compound; space group; system; method; remark; result; experimental value
C8H9N3; P21/c; -; r2SCAN+rVV10; -; computed direct gap Eg^dir 3.05 eV; -
Cs2RbTlF4; P2/m; -; r²SCAN; -; "energy above the ground-state hull 26 meV per atom; cohesive energy per atom 3.56 eV atom⁻¹; mass density 5.37 g/cm3; E_form (SOC) -2.571 eV atom⁻¹"; -
Rb4LuSbCl12; P4/mmm; -; r2SCAN+rVV10; -; "n-type DOS effective mass 1.4 m0; effective conduction band density of states (300 K) 4.2e+19 cm⁻³; energy difference between the first and second conduction bands 3.85 eV; effective mass of a hole (m*h) 1.8 m0; m*_DOS,h 4.4 m0; effective valence band density of states (300 K) 2.3e+20 cm⁻³"; -
CuInAl4S8(100); F-43m; -; r²SCAN; -; surface energy σ 0.37 J m-2; -
AgAuCl4; C2/c; substitutional Cd on the Ag site, in equilibrium with the phases into which the crystal would decompose; r2SCAN+rVV10 with HSE06 band edges; further charges may be stable; midgap formation energy 0.46 eV; -
Ba4FeRuO8; Cmmm; -; r2SCAN+U; -; "number of electrons in occupied 2p states per O atom 5.2; occupied O 2p band centre relative to the VBM -2.16 eV"; -
C5H11NO2; P21/c; -; r2SCAN+rVV10; -; "number of electrons in occupied 2p states per N atom 4.2; occupied N 2p band centre relative to the VBM -4.30 eV"; -
strontiofluorite (SrF2); -; -; r²SCAN; -; "energy above the ground-state hull 0.0 meV per atom; cohesive energy per atom 5.42 eV atom⁻¹; mass density 4.30 g/cm3"; cohesive energy = 5.28 eV per atom (heats of formation), density = 4.277 g/cm³ (fluorite, 298 K, X-ray)
ThOsH6; R-3m; -; r2SCAN shifted to the HSE06 gap; -; "n(0) 2.75; high-frequency dielectric constant 7.59; refractive index n (λ = 589 nm) 2.91; optical birefringence (λ → ∞) 0.069; double refraction for 589 nm light 0.088; V-number 15"; -
ZnFeRhO4; Imma; at 600 K; r2SCAN+U; -; "lattice contribution to the thermal conductivity 11 W/(m K); isotopically pure κph 11 W/(m K); lattice thermal conductivity κL for 100 nm grains 6.6 W/(m K); thermal diffusivity of the lattice 3.1 mm²/s; constant-volume heat capacity 3.54 MJ/(m³ K); heat-capacity-weighted anharmonic phonon linewidth as a percentage of frequency 2.4"; -
Lu2GeO5; C2/c; at 600 K; r²SCAN; -; "third-order force as a percentage of the second-order force for classical thermal displacements 21; Γ_4ph as a percentage of Γ_total for heat-carrying phonons 17; coherences' conductivity κC as a percentage of total lattice thermal conductivity 37"; -
Sc8Ge3PTe4; R-3m; -; r²SCAN; -; "Sc 3d contribution to N(EF) in states per eV per Sc atom 0.34; Ge 4s contribution to N(EF) in states per eV per Ge atom 0.001; Ge 4p contribution to N(EF) in states per eV per Ge atom 0.075; P 3p contribution to N(EF) in states per eV per P atom 0.030; Te 5s contribution to N(EF) in states per eV per Te atom 0.001; Te 5p contribution to N(EF) in states per eV per Te atom 0.052"; -